Calculated properties

| compound | space group | system | functional | result | lab value |
|---|---|---|---|---|---|
| Pt2AuS4 | P2/m | - | r²SCAN | constant-volume heat capacity at 50 K 44.8 J/(mol K); constant-volume heat capacity at 100 K 86.1 J/(mol K); constant-volume heat capacity at 200 K 137.9 J/(mol K); constant-volume heat capacity at 298 K 155.4 J/(mol K); constant-volume heat capacity at 600 K 169.4 J/(mol K); constant-volume heat capacity at 1000 K 172.9 J/(mol K) | - |
| Cr2(SO4)3 | R-3 | - | r2SCAN+U | constant-volume heat capacity at 50 K 36 J/(mol K); constant-volume heat capacity at 100 K 100 J/(mol K); constant-volume heat capacity at 200 K 199 J/(mol K); constant-volume heat capacity at 298 K 262 J/(mol K); constant-volume heat capacity at 600 K 357 J/(mol K); constant-volume heat capacity at 1000 K 396 J/(mol K) | heat capacity 67.4 cal/(mol K) (single crystal, 273 to 373 K, constant value given for the temperature range) |
| TiSn7O16 | Immm | - | r²SCAN | V(300 K) 11.98 Å^3/atom; crystal density (300 K) 6.56 g/cm^3; static bulk modulus 207 GPa; K(T = 0 K) 201 GPa; K(T = 300 K) 200 GPa; isobaric heat capacity at 300 K 446 J/(mol K) | - |
| V5W2Cr | I4/mmm | at 12 GPa | PBEsol+DMFT | Sommerfeld coefficient γ 25.584 mJ/(mol K²) | - |